Computed values

## epsilon-bismuth oxide, N substituting for O (N(O)), Wyckoff 8e, x = 0.13, y = 0.06, z = 0.83
r2SCAN with HSE06 band edges results
transition level ε(3+/2+) measured from the VBM: 1.28 eV
transition level ε(3+/2+) measured down from the CBM: 1.99 eV

## monoclinic hafnium oxide (P2_1/c, No. 14), C-Ca pair (C(O)–Ca(Hf))
hybrid DFT (HSE06) results
remark: the host may rearrange around C_O–Ca_Hf(+1)
transition level ε(2+/+) measured from the VBM: 3.02 eV
transition level ε(2+/+) measured down from the CBM: 2.67 eV
transition level ε(+/0) measured from the VBM: 3.43 eV
transition level ε(+/0) measured down from the CBM: 2.26 eV

## epsilon-gallium selenide, Se-site vacancy (V(Se)), 2g (0, 0, 0.35)
hybrid DFT (HSE06) results
transition level ε(0/−) measured from the VBM: 1.22 eV
transition level ε(0/−) measured down from the CBM: 0.63 eV
transition level ε(−/2−) measured from the VBM: 1.61 eV
transition level ε(−/2−) measured down from the CBM: 0.23 eV

## O3-NaRhO2 (R-3m, No. 166), Mg substituting for Na (Mg(Na))
r2SCAN with HSE06 band edges results
remark: further charges may be stable
transition level ε(+/0) measured from the VBM: 2.67 eV
transition level ε(+/0) measured down from the CBM: 0.55 eV

## Cd3ZnS4 (P-43m, No. 215), F substituting for S (F(S))
r2SCAN with HSE06 band edges results
transition level ε(+/−) measured from the VBM: 2.12 eV
transition level ε(+/−) measured down from the CBM: 0.21 eV

## amorphous Ga2O3, interstitial Cu, mean over sites
hybrid DFT (HSE06) results
remark: this method failed its lab check; a learned potential made the glass; the carrier often lies away from the defect
transition level ε(3+/2+) measured from the VBM: 0.23 eV
transition level ε(3+/2+) measured down from the CBM: 3.52 eV

## strontium hydroxide (Pnma, No. 62), interstitial H (H(i))
r2SCAN with HSE06 band edges results
transition level ε(+/−) measured from the VBM: 3.99 eV
transition level ε(+/−) measured down from the CBM: 1.93 eV

## MnAlSi (I4mm, No. 107), Ga substituting for Si (Ga(Si))
r2SCAN with HSE06 band edges results
transition level ε(0/−) measured from the VBM: 0.01 eV
transition level ε(0/−) measured down from the CBM: 2.03 eV

## Ag2GeS3 (Cmc21), V on Ge's site
r2SCAN with HSE06 band edges results
transition level ε(+/0) measured from the VBM: 0.50 eV
transition level ε(+/0) measured down from the CBM: 1.14 eV
transition level ε(0/−) measured from the VBM: 1.36 eV
transition level ε(0/−) measured down from the CBM: 0.27 eV

## Cu4Zr7S16 (R3m, No. 160), H interstitial defect (H(i))
hybrid DFT (HSE06) results
transition level ε(+/0) measured from the VBM: 1.09 eV
transition level ε(+/0) measured down from the CBM: 0.00 eV

## chalcopyrite CuBS2, H interstitial defect (H(i))
hybrid DFT (HSE06) results
transition level ε(+/−) measured from the VBM: 1.08 eV
transition level ε(+/−) measured down from the CBM: 1.68 eV

## 15R-zinc sulfide, Fe substituting for Zn (Fe(Zn)), site 3a: 0 0 0.27
hybrid DFT (HSE06) results
transition level ε(+/0) measured from the VBM: 0.60 eV
transition level ε(+/0) measured down from the CBM: 2.82 eV
transition level ε(0/−) measured from the VBM: 3.25 eV
transition level ε(0/−) measured down from the CBM: 0.18 eV
measured: ZnS (phase not stated): defect level above the valence band = 1.75 eV (for Fe, single donor (0/+))

## enargite-type copper selenophosphate, As substituting for Se (As(Se)), Wyckoff site 4b, x = 0.24, y = 0.66, z = 0.62
r2SCAN with HSE06 band edges results
transition level ε(0/−) measured from the VBM: 0.04 eV
transition level ε(0/−) measured down from the CBM: 1.02 eV

## Ca3MgO4 (Cmmm, No. 65), N substituting for O (N(O)), site multiplicity 4, Wyckoff letter h, frac. coords 0.26 0 0.5
hybrid DFT (HSE06) results
transition level ε(2+/0) measured from the VBM: 1.25 eV
transition level ε(2+/0) measured down from the CBM: 4.36 eV
transition level ε(0/−) measured from the VBM: 2.41 eV
transition level ε(0/−) measured down from the CBM: 3.20 eV

## Mg6SeS5 (C2/m), N on S's site, site 4g at 0 0.33 0
r2SCAN with HSE06 band edges results
transition level ε(0/−) measured from the VBM: 0.50 eV
transition level ε(0/−) measured down from the CBM: 3.03 eV

## NaSmSe2 (R-3m, No. 166), Se-site vacancy (V(Se))
r2SCAN+rVV10 with HSE06 band edges results
remark: further charges may be stable; 4f levels left out
transition level ε(2+/+) measured from the VBM: 1.57 eV
transition level ε(2+/+) measured down from the CBM: 0.97 eV

## zinc-blende gallium arsenide, Ga-Te pair (Ga(As)–Te(As))
hybrid DFT (HSE06) results
transition level ε(+/0) measured from the VBM: 0.24 eV
transition level ε(+/0) measured down from the CBM: 1.11 eV
transition level ε(0/−) measured from the VBM: 0.52 eV
transition level ε(0/−) measured down from the CBM: 0.83 eV

## parascandolaite (potassium magnesium fluoride), S substituting for F (S(F))
hybrid DFT (HSE06) results
remark: further charges may be stable
transition level ε(3+/2+) measured from the VBM: 1.54 eV
transition level ε(3+/2+) measured down from the CBM: 8.06 eV
transition level ε(2+/+) measured from the VBM: 1.91 eV
transition level ε(2+/+) measured down from the CBM: 7.70 eV
transition level ε(+/0) measured from the VBM: 2.91 eV
transition level ε(+/0) measured down from the CBM: 6.70 eV

## SrNiF6 (R-3m, No. 166), Nd substituting for Sr (Nd(Sr))
r2SCAN with HSE06 band edges results
remark: further charges may be stable; 4f levels left out
transition level ε(+/0) measured from the VBM: 2.29 eV
transition level ε(+/0) measured down from the CBM: 1.64 eV

## Al2(CN2)3 (R-3c, No. 167), S substituting for N (S(N))
hybrid DFT (HSE06) results
transition level ε(+/−) measured from the VBM: 2.55 eV
transition level ε(+/−) measured down from the CBM: 1.62 eV
transition level ε(−/3−) measured from the VBM: 4.15 eV
transition level ε(−/3−) measured down from the CBM: 0.03 eV

## magnesium sulfide (R3m, No. 160), H interstitial defect (H(i))
r2SCAN with HSE06 band edges results
transition level ε(+/−) measured from the VBM: 2.44 eV
transition level ε(+/−) measured down from the CBM: 2.09 eV

## 2H-tin disulfide, Ga substituting for Sn (Ga(Sn))
hybrid DFT (HSE06) results
transition level ε(3+/2+) measured from the VBM: 0.83 eV
transition level ε(3+/2+) measured down from the CBM: 1.57 eV

## Ba2ZrTiO6 (Fm-3m), Nb on Zr's site
DD-RSH-CAM results
remark: further charges may be stable
transition level ε(+/0) measured from the VBM: 3.99 eV

## Sn2O(CN2) (Pccn), F on O's site
r2SCAN with HSE06 band edges results
transition level ε(+/−) measured from the VBM: 1.80 eV